Computed values

- Ba3W2O9 (R-3m): SOGGA volume of the conventional unit cell (hexagonal axes, 42 atoms) 578.9 Å³
- scheelite-type samarium(III) arsenate: MACE-MPA-0 (machine-learned potential) unit cell volume (24 atoms) 306.2 Å³
- La₃NiAg₂ (#123): r2SCAN meta-GGA volume of the conventional unit cell 154.3 Å³, number of atoms in the cell 6
- Ca₂La₄CoNi₃ (#8): DFT (PBEsol) conventional cell volume (Z = 2) 502.8 Å³
- Na3Sr3Sb2Bi (P-62m): PET-OMat-S (machine-learned potential) unit cell volume (9 atoms) 296.6 Å³
- MnTi₂O₄ (#88): r²SCAN+U+rVV10 unit cell volume (Z = 4) 323.1 Å³, volume per atom 11.54 Å³
- ZrCuGe₂ (#129): r2SCAN meta-GGA cell volume 132.0 Å³, number of formula units Z 2
- Na2CuFeO4 (R-3m): r²SCAN+U unit cell volume (hexagonal axes, 24 atoms) 247.9 Å³
- ramsdellite TiO2 (Pnma): vdW-DF3-opt1 conventional cell volume 133.9 Å³, number of atoms in the cell 12
- Nb3AlC (Pm-3m): DFT (PBEsol) cell volume 77.41 Å³, number of formula units Z 1
- ZrPt₂Se₃Te₃ (#156): r²SCAN+D3(BJ) cell volume (9 atoms) 219.6 Å³
- Ge₂InNbO₆ (#38): DFT (PBE) unit cell volume 295.4 Å³, number of atoms in the cell 20, volume per atom 14.77 Å³
- rock-salt ZnO (Fm-3m): r2SCAN meta-GGA unit cell volume 77.92 Å³, number of atoms in the cell 8
- CdBr₂·2H₂O (#12): r²SCAN+rVV10 unit cell volume 276.1 Å³, number of atoms in the cell 18
- WZ indium(III) phosphide: DFT (PBEsol) volume of the unit cell 101.3 Å³, number of atoms in the cell 4
- LaCu₃Zn (#107): r2SCAN meta-GGA unit cell volume 176.2 Å³, number of atoms in the cell 10, volume per atom 17.62 Å³